Simulation summary

With r2SCAN, we obtain for tetragonal Al<sub>2</sub>BP<sub>3</sub> (#119) a lowest optical phonon frequency at Γ (imaginary shown as negative) of 134.7 cm^-1, an average linear thermal expansion coefficient at room temperature of 3.869 ×10⁻⁶ K⁻¹, a Grüneisen coefficient at a temperature of 300 K of 0.665, a constant-pressure heat capacity at room temperature of 115.98 J/(mol K) and a third-law entropy at 298.15 K of 104.70 J/(mol K). Calculations on cubic Nb<sub>2</sub>WMo intermetallic (#216) with r2SCAN yield a lowest optical phonon frequency at Γ (imaginary shown as negative) of 178.8 cm^-1, an average linear thermal expansion coefficient at room temperature of 5.642 ×10⁻⁶ K⁻¹, a Grüneisen coefficient at a temperature of 300 K of 1.689, a constant-pressure heat capacity at room temperature of 95.92 J/(mol K) and a third-law entropy at 298.15 K of 122.60 J/(mol K). Calculations on monoclinic Ca<sub>3</sub>Rh<sub>2</sub>Bi<sub>4</sub> intermetallic (#12) with r2SCAN+rVV10 yield an E_above_hull of 72 meV per atom, a cohesive energy per atom of 3.80 eV per atom, a density of states at the Fermi level of 0.43 per eV per atom, an unrenormalized Sommerfeld coefficient γ<sub>0</sub> of 9.18 mJ/(mol K²), a calculated density of 8.13 g/cm³ and a ΔE<sub>f</sub> with SOC of -0.603 eV per atom. Calculations on a (100) slab of CaFeC (calcium iron carbide) (thickness: approx. 12 Å, indexing: ordered cell) with PBEsol+DMFT yield a Sommerfeld coefficient γ of 3.828 mJ/(mol K²). Calculations on hexagonal Be<sub>3</sub>N<sub>2</sub> (beryllium nitride) (#194) with r2SCAN yield a third-law entropy at 298.15 K of 38.990 J/(mol K). When Be3N2 (α, Ia-3) is measured, the standard entropy is 34.129 J/(mol K) (single crystal, 298.15 K, low-temperature calorimetry). With r2SCAN, we obtain for hexagonal Co<sub>5</sub>Si<sub>3</sub> (cobalt silicide) (#193) an E_above_hull of 47 meV per atom, a cohesive energy per atom of 5.02 eV per atom, a density of states at the Fermi level of 0.59 per eV per atom, an unrenormalized Sommerfeld coefficient γ<sub>0</sub> of 11.12 mJ/(mol K²) and a calculated density of 7.20 g/cm³. Calculations on Ni5Si3 (Cmmm) with r2SCAN yield an E_above_hull of 57 meV per atom, a cohesive energy per atom of 5.12 eV per atom, a density of states at the Fermi level of 0.40 per eV per atom, an unrenormalized Sommerfeld coefficient γ<sub>0</sub> of 7.52 mJ/(mol K²) and a calculated density of 7.35 g/cm³. With r2SCAN, we obtain for tetragonal MnIr<sub>4</sub> intermetallic (#87) an E_above_hull of 17 meV per atom, a cohesive energy per atom of 6.54 eV per atom, a density of states at the Fermi level of 0.77 per eV per atom, an unrenormalized Sommerfeld coefficient γ<sub>0</sub> of 9.05 mJ/(mol K²), a calculated density of 19.52 g/cm³ and a ΔE<sub>f</sub> with SOC of -0.197 eV per atom. With PBEsol+DMFT, we obtain for Ti4MnPd3 (P4/mmm) a Sommerfeld coefficient γ of 27.456 mJ/(mol K²). Calculations on orthorhombic Ru<sub>2</sub>Co<sub>3</sub>Ga intermetallic (#65) with PBEsol+DMFT yield a Sommerfeld coefficient γ of 51.984 mJ/(mol K²). Calculations on orthorhombic Ca<sub>5</sub>Bi intermetallic (#65) with r2SCAN yield an E_above_hull of 114 meV per atom, a cohesive energy per atom of 2.47 eV per atom, a density of states at the Fermi level of 0.64 per eV per atom, an unrenormalized Sommerfeld coefficient γ<sub>0</sub> of 9.00 mJ/(mol K²), a calculated density of 3.14 g/cm³ and a ΔE<sub>f</sub> with SOC of -0.336 eV per atom. With PBEsol+DMFT, we obtain for tetragonal Ca<sub>3</sub>LaFe<sub>4</sub>C<sub>4</sub> (calcium lanthanum iron carbide) (#107) a Sommerfeld coefficient γ of 23.98 mJ/(mol K²). Calculations on rhombohedral Na<sub>3</sub>Ce<sub>3</sub>CrO<sub>8</sub> (sodium cerium chromium oxide) (#166) with r2SCAN+U yield a density of states at the Fermi level of 0.56 per eV per atom, an unrenormalized Sommerfeld coefficient γ<sub>0</sub> of 19.7 mJ/(mol K²) and a calculated density of 4.98 g/cm³. With r2SCAN, we obtain for tetragonal La<sub>2</sub>SnGe<sub>2</sub> (lanthanum tin germanide) (#127) an E_above_hull of 0.0 meV per atom, a cohesive energy per atom of 4.65 eV per atom, a density of states at the Fermi level of 0.43 per eV per atom, an unrenormalized Sommerfeld coefficient γ<sub>0</sub> of 5.05 mJ/(mol K²), a calculated density of 6.76 g/cm³ and a ΔE<sub>f</sub> with SOC of -0.872 eV per atom. With r2SCAN+rVV10, we obtain for rhombohedral graphite (C) (R-3m) a 50 K vibrational entropy of 0.3 J/(mol K), a 100 K vibrational entropy of 1.0 J/(mol K), a 200 K vibrational entropy of 3.1 J/(mol K), a 298 K vibrational entropy of 5.7 J/(mol K), a 600 K vibrational entropy of 14.3 J/(mol K) and a 1000 K vibrational entropy of 23.9 J/(mol K). Experimentally, C (graphite, P63/mmc) has a standard entropy of 5.69 J/(mol K) (298 K). With r2SCAN, we obtain for Zr2Pd2InSb (I-42d) a C<sub>V</sub> at 50 K of 45.0 J/(mol K), a C<sub>V</sub> at 100 K of 102.0 J/(mol K), a C<sub>V</sub> at 200 K of 135.0 J/(mol K), a C<sub>V</sub> at 298 K of 142.8 J/(mol K), a C<sub>V</sub> at 600 K of 148.2 J/(mol K) and a C<sub>V</sub> at 1000 K of 148.8 J/(mol K). With r2SCAN, we obtain for monoclinic Ti<sub>4</sub>Mo<sub>2</sub>Si<sub>3</sub>C<sub>3</sub> (#15) an E_above_hull of 122 meV per atom, a cohesive energy per atom of 6.24 eV per atom, a density of states at the Fermi level of 0.47 per eV per atom, an unrenormalized Sommerfeld coefficient γ<sub>0</sub> of 13.2 mJ/(mol K²) and a calculated density of 5.47 g/cm³. With r2SCAN, we obtain for LaPaN2Te (I4mm) a 50 K vibrational entropy of 19.5 J/(mol K), a 100 K vibrational entropy of 54.5 J/(mol K), a 200 K vibrational entropy of 109.0 J/(mol K), a 298 K vibrational entropy of 149.0 J/(mol K), a 600 K vibrational entropy of 228.5 J/(mol K) and a 1000 K vibrational entropy of 290.5 J/(mol K). Calculations on a sheet of VSiTe (P4/nmm) (1 layer) with PBEsol+DMFT yield a Sommerfeld coefficient γ of 6.789 mJ/(mol K²). Calculations on rhombohedral CaNi<sub>4</sub>O<sub>8</sub> (calcium nickel oxide) (#166) with r2SCAN+U yield a 50 K vibrational entropy of 8 J/(mol K), a 100 K vibrational entropy of 34 J/(mol K), a 200 K vibrational entropy of 108 J/(mol K), a 298 K vibrational entropy of 186 J/(mol K), a 600 K vibrational entropy of 370 J/(mol K) and a 1000 K vibrational entropy of 526 J/(mol K). Calculations on GaZr3N2 (P63/mmc) with r2SCAN yield an E_above_hull of 65 meV per atom, a cohesive energy per atom of 6.39 eV per atom, a density of states at the Fermi level of 0.46 per eV per atom, an unrenormalized Sommerfeld coefficient γ<sub>0</sub> of 6.48 mJ/(mol K²) and a calculated density of 6.99 g/cm³. With PBEsol+DMFT, we obtain for tetragonal Ti<sub>2</sub>Ta<sub>5</sub>Hf intermetallic (#139) a Sommerfeld coefficient γ of 34.800 mJ/(mol K²). Calculations on monoclinic VP<sub>4</sub> (vanadium phosphide) (#15) ((100) in-plane biaxial strain of +1.5%, no out-of-plane cell relaxation) with PBEsol+DMFT yield a Sommerfeld coefficient γ of 10.395 mJ/(mol K²). Calculations on monoclinic InSbSe (#8) with r2SCAN+rVV10 yield a 50 K vibrational entropy of 24.9 J/(mol K), a 100 K vibrational entropy of 57.0 J/(mol K), a 200 K vibrational entropy of 101.4 J/(mol K), a 298 K vibrational entropy of 129.9 J/(mol K), a 600 K vibrational entropy of 181.2 J/(mol K) and a 1000 K vibrational entropy of 219.0 J/(mol K).